Formula, Space group, System, Functional, Result
orthorhombic Zn4NiSc, Pmma, -, r2SCAN, energy above hull 39 meV/atom; cohesive energy 2.73 eV/atom; states at Fermi level 0.41 per eV per atom; unenhanced Sommerfeld coefficient 5.76 mJ/(mol K²); density 6.74 g/cm³
tetragonal GaHfCo2, P4/mmm, (001) plane strained biaxially by +1.5%, PBEsol+DMFT, electronic heat capacity coefficient γ 14.136 mJ/(mol K²)
tetragonal Ga2ZnPd4Ni, P4/mmm, -, r2SCAN, energy above hull 81 meV/atom; cohesive energy 4.02 eV/atom; states at Fermi level 0.42 per eV per atom; unenhanced Sommerfeld coefficient 7.84 mJ/(mol K²); density 10.37 g/cm³
La2Ni2Pd5In, P4/mbm, -, r2SCAN, energy above hull 23 meV/atom; cohesive energy 4.66 eV/atom; states at Fermi level 0.40 per eV per atom; unenhanced Sommerfeld coefficient 9.5 mJ/(mol K²); density 9.73 g/cm³